Computed values

* Ti2Cr3Fe (space group R-3m): r²SCAN+SOC bound on the energy product 17 kJ/m³, spin magnetisation 0.29 T